{"formula": "Au₃Mg₅Sr₂", "sg": "Cmc2₁", "xc": "r2SCAN", "average Sr Bader charge [e]": 1.31, "average Mg Bader charge [e]": 1.22, "average Au Bader charge [e]": -2.91}